ZrSn₂S₃Se₃ (P3m1, no. 156), -0.75% uniaxial strain along [11-20] by PET-MAD-S 1.6+D3(BJ) (machine-learned potential) -> wavenumber of the lowest-lying optical phonon at the Brillouin zone centre (negative if imaginary) 20.36 cm-1
Li₂CaMnCl₈ (P1̄, no. 2) by r²SCAN+U+rVV10 -> hole mass along an axis tilted 7° from [110] 2.7 m_0, hole mass along an axis tilted 2° from [11̄0] 4.2 m_0, hole effective mass mh* at 7° from the (001) normal 20 m_0
Ba₂FeNbO₆ (P3̄m1, no. 164) by r²SCAN+U -> bulk modulus B0 143 GPa
SnGeSe2 (Pmn21) by r²SCAN+rVV10 -> calculated rate of change of the minimum vertical gap with the natural logarithm of volume 2.08 eV, bulk modulus of elasticity 27.7 GPa
Pt₃In₂Sb (Cmcm, no. 63) by r²SCAN -> In-site Vzz 7.72 ×10²¹ V/m², asymmetry parameter of the electric field gradient at In 0.83, magnitude of CQ(In) 144 MHz, highest In NQR frequency 22.6 MHz, Sb-site Vzz 3.24 ×10²¹ V/m², asymmetry parameter of the electric field gradient at Sb 0.10
MnGeN2 (Pna21), at 300 K by r²SCAN -> cubic-to-harmonic force ratio in percent at classical thermal displacements 15, 100 × τ_4ph⁻¹/τ_total⁻¹ for heat-carrying modes 6, percentage contribution of tunneling to thermal conductivity 0.00
V₂PdC (R3̄m, no. 166) by r²SCAN -> bare Drude plasma energy 5.22 eV, lowest of the three principal unscreened plasma energies 3.38 eV, energy of the lowest plasmon mode 11.67 eV, localized surface plasmon resonance quality factor −ε1/ε2 at 633 nm 0.27, solar absorptance at zero transmittance 37 %, daylight transmission at 10 nm thickness 24 %
CsCl-type ScIr by r²SCAN -> shear modulus μ 84 GPa, elastic modulus 218 GPa
SbPoBr (P3m1) by r²SCAN+rVV10 shifted to the HSE06 gap -> calculated blueshift of the absorption onset from the bandgap 0.47 eV, direct absorption onset at α = 10 μm⁻¹ 1.75 eV, coefficient of direct absorption for 589 nm light 21 per μm, ideal solar conversion efficiency of a 0.5 micron thick PV cell without phonon-assisted absorption 16.2 %
Cs₂Hg₂I₄Br₂·H₂O (Pc, no. 7) by r²SCAN+rVV10 -> enthalpy of formation -1.04 eV atom⁻¹
SrAgP (P6₃/mmc, no. 194), at 300 K by r²SCAN -> phonon frequency below which 50% of the heat is carried 70 cm-1, phonon frequency below which 90% of the heat is carried 134 cm-1
tetragonal SrWO₄ (101)/rhombohedral MoS₂ (0001) interface by r²SCAN+rVV10 -> work of separation W_sep 0.33 J/m2, smallest cross-interface atomic separation 2.85 Å, interface dipole Δ -0.22 eV